compound  symmetry  system  theory  remark  result
rhombohedral Al3C(10-14) surface  No. 166  -  RPBE  -  DFT (RPBE) adsorption energy for O* -1.96 eV
tetragonal Bi2InSr(101) surface  No. 129  -  RPBE  -  DFT (RPBE) adsorption energy for O* 0.10 eV; RPBE-calculated adsorption energy E_ads for CO -0.26 eV; RPBE-calculated ΔE_ads(O) − ΔE_ads(CO) 0.35 eV
hexagonal Pd5Sr  No. 191  -  RPBE  +0.73 eV on another face  DFT (RPBE) adsorption energy for O* 0.24 eV
Co2MnGe  Fm-3m  (110) surface, slab: large  RPBE  -  DFT (RPBE) adsorption energy for O* -0.39 eV